Calculations on rhombohedral AgBiSe2 (space group R-3m) with GGA-PBE yield a cell volume V (hexagonal axes, 12 atoms) of 303.2 Å³.